compound & symmetry & theory & result \\
\hline
trigonal Na$_{4}$Mg(SCN)$_{6}$ & P-31c & r²SCAN & unit-cell volume (Z = 2) 887.8 Å³; volume per atom 19.30 Å³ \\
hexagonal ScRuP & P-62m & r²SCAN & unit-cell volume 134.0 Å³; number of formula units Z 3 \\
orthorhombic Ag$_{5}$Au$_{2}$Bi & Immm & r²SCAN & unit-cell volume (Z = 2) 307.5 Å³; volume per atom 19.22 Å³ \\
MnFeNi6 & P4/mmm & PBE & unit-cell volume 90.04 Å³; number of formula units Z 1; volume per atom 11.25 Å³ \\
triclinic AgMgBO$_{3}$ & P-1 & LDA & unit-cell volume 127.2 Å³; number of atoms in the cell 12; volume per atom 10.60 Å³ \\
W4Hf3Si5 & Cm & PBE & unit-cell volume 402.8 Å³; number of formula units Z 2 \\
Hf3Ni2Si3 & Cmcm & LDA & unit-cell volume (32 atoms) 465.8 Å³ \\
cubic W$_{3}$Mo & Pm-3m & LDA & unit-cell volume (4 atoms) 62.33 Å³ \\
monoclinic WPtS$_{3}$Se & Pm & rev-vdW-DF2 & unit-cell volume (Z = 1) 117.9 Å³ \\
monoclinic ZrTaVSi$_{6}$ & P2 & r²SCAN & unit-cell volume (Z = 1) 130.7 Å³ \\
monoclinic Rb$_{2}$ReBr$_{4}$F$_{2}$ & C2/m & r2SCAN+rVV10 & unit-cell volume (Z = 2) 502.0 Å³ \\
hexagonal In$_{2}$SnC & P6$_{3}$/mmc & PET-OMAD-S (machine-learned potential) & unit-cell volume (Z = 2) 158.1 Å³ \\
monoclinic CoSn$_{2}$O$_{6}$ & P2 & r2SCAN+U+rVV10 & unit-cell volume 817.9 Å³; number of formula units Z 8 \\
zinc blende magnesium sulphide & - & r2SCAN+rVV10 & unit-cell volume (8 atoms) 180.1 Å³; volume per atom 22.51 Å³ \\
La2Y4Li5Cu & I4/mmm & r²SCAN & unit-cell volume (24 atoms) 622.7 Å³ \\
tetragonal Ti$_{2}$CrCo & P4/mmm & MACE-MPA-0 (machine-learned potential) & unit-cell volume (4 atoms) 53.51 Å³; volume per atom 13.38 Å³ \\
tetragonal Ca$_{2}$YCu & P4mm & r²SCAN & unit-cell volume 121.9 Å³; number of atoms in the cell 4 \\
hexagonal ScInS$_{2}$ & P6$_{3}$/mmc & PBEsol & unit-cell volume 171.5 Å³; number of formula units Z 2 \\
La2AgCuSi2 & P-6m2 & MACE-MPA-0 (machine-learned potential) & unit-cell volume 137.6 Å³; number of formula units Z 1; volume per atom 22.93 Å³ \\
FeSi2 & P4/mmm & PBEsol & unit-cell volume 36.55 Å³; number of formula units Z 1 \\
orthorhombic Zr$_{2}$SiGe & Pmmm & PET-MAD-S 1.6 (machine-learned potential) & unit-cell volume 74.92 Å³; number of atoms in the cell 4 \\
perovskite Ti$_{3}$AlC & - & PBE & unit-cell volume (Z = 1) 73.00 Å³ \\
tetragonal TaW$_{3}$ & P4/mmm & PBE & unit-cell volume 66.28 Å³; number of formula units Z 1 \\
Zr9Ga2C6 & P-3m1 & r²SCAN & unit-cell volume (17 atoms) 267.4 Å³ \\
monoclinic Zn$_{2}$ZrTiSn$_{2}$O$_{10}$ & Cm & PBEsol & unit-cell volume (32 atoms) 410.6 Å³; volume per atom 12.83 Å³ \\
gray arsenic & - & LDA & unit-cell volume (hexagonal axes) 123.0 Å³; number of atoms in the cell 6; volume per atom 20.50 Å³ \\
orthorhombic Ir$_{2}$CuZn$_{3}$ & Cmmm & HSE06 & unit-cell volume (Z = 2) 161.4 Å³ \\
zinc blende cadmium selenide & F-43m & Stillinger-Weber (force field) & unit-cell volume (8 atoms) 221.4 Å³ \\
Cd5HgSeTe5 & P1 & SevenNet-0 (machine-learned potential) & unit-cell volume 424.8 Å³; number of atoms in the cell 12 \\
tetragonal Sc$_{3}$Ru$_{2}$Al & P4/mmm & PET-OMat-S (machine-learned potential) & unit-cell volume 105.7 Å³; number of formula units Z 1 \\
tetragonal Sr$_{2}$SnTiO$_{6}$ & P4/mmm & PBE & unit-cell volume (10 atoms) 130.9 Å³ \\
orthorhombic Hg$_{2}$Zn$_{3}$S$_{2}$Te$_{3}$ & Imm2 & BEEF-vdW & unit-cell volume 579.0 Å³; number of formula units Z 2; volume per atom 28.95 Å³ \\